When MnVSrP2 in I-4m2, tetragonal is calculated with PET-OMat-S (machine-learned potential), the unit cell volume is 183.5 Å³ and the number of formula units Z is 2.
We ran GGA-PBE on Cr7Tm3Si2 in P63/mmc, hexagonal and found that its unit-cell volume (24 atoms) is 370.6 Å³.
When AlW in P4/nmm, tetragonal is calculated with DFT-LDA, the unit cell volume is 59.97 Å³ and the number of formula units Z is 2.
When Sr2ZnTeO6 in R-3m is calculated with r²SCAN, the conventional cell volume (hexagonal axes) is 789.0 Å³, the number of atoms in the cell is 60 and the volume per atom is 13.15 Å³.
We ran EAM (force field) on NiPd in R-3m, rhombohedral and found that its unit cell volume (hexagonal axes) is 79.21 Å³ and its number of atoms in the cell is 6.
When In2BaAs2 in P2/m, monoclinic is calculated with r2SCAN+rVV10, the cell volume (20 atoms) is 590.8 Å³ and the volume per atom is 29.54 Å³.
When Mo3CP2 in R32, rhombohedral is calculated with GGA-PBEsol, the unit-cell volume (hexagonal axes, 18 atoms) is 231.3 Å³ and the volume per atom is 12.85 Å³.
When YHf2N3 in P-3m1 is calculated with SevenNet-0 (machine-learned potential), the volume of the conventional unit cell (6 atoms) is 75.22 Å³.
When LaRu2Ge2 in I4/mmm is calculated with r²SCAN, the unit cell volume is 188.2 Å³ and the number of formula units Z is 2.
We ran r²SCAN on WLaCaNaO6 in P21, monoclinic and found that its cell volume (Z = 2) is 269.0 Å³.
We ran r²SCAN on RuTa2N3 in P-6, hexagonal and found that its volume of the unit cell (Z = 1) is 68.03 Å³.
When NbRh in P2/m is calculated with GGA-PBEsol, the volume of the unit cell is 92.00 Å³, the number of atoms in the cell is 6 and the volume per atom is 15.33 Å³.
We ran PBE+D4 on wurtzite BP in P63mc and found that its unit cell volume is 45.44 Å³, its number of formula units Z is 2 and its volume per atom is 11.36 Å³.
When V6O13 in C2/m is calculated with PBEsol, at 300 K with vibrations, on the crystal relaxed again in that, the unit cell volume (38 atoms) is 430.2 Å³.
When TeO2 in Cmc21 is calculated with r2SCAN+rVV10, the conventional cell volume (Z = 4) is 179.6 Å³.
We ran PET-MAD-S 1.6+D3(BJ) (machine-learned potential) on wurtzite AlP in P63mc and found that its volume of the conventional unit cell (Z = 2) is 81.26 Å³.
When Ga2Rh4MnMg in P4/mmm, tetragonal is calculated with r²SCAN, the volume of the unit cell is 110.0 Å³ and the number of atoms in the cell is 8.
When IrSrSi in P4/nmm, tetragonal is calculated with TPSS, the unit cell volume is 143.8 Å³ and the number of formula units Z is 2.
When MgZn3O4 in Cm is calculated with r2SCAN+rVV10, the cell volume is 187.4 Å³, the number of atoms in the cell is 16 and the volume per atom is 11.71 Å³.
We ran PET-OMat-S (machine-learned potential) on GaAlPSb in P3m1 and found that its unit cell volume (4 atoms) is 102.0 Å³.
When Cu3PO4 in P-3m1, trigonal is calculated with rVV10, the unit cell volume is 189.4 Å³ and the number of formula units Z is 2.
When HfSnSi2O7 in C2, monoclinic is calculated with r2SCAN+D3(BJ)-ATM, the unit cell volume (22 atoms) is 276.5 Å³.
When ScOF in P4/mmm is calculated with r2SCAN+rVV10, the unit-cell volume is 36.45 Å³, the number of atoms in the cell is 3 and the volume per atom is 12.15 Å³.
When Zr5B4 in R-3m, rhombohedral is calculated with r²SCAN, the volume of the conventional unit cell (hexagonal axes, 27 atoms) is 434.7 Å³ and the volume per atom is 16.10 Å³.